First-principles data

When K3GaH6 [Cmc21] is calculated with HSE06, the theoretical smallest direct band-gap energy E_g,dir is 4.48 eV and the theoretical E_gap with SO coupling is 4.44 eV.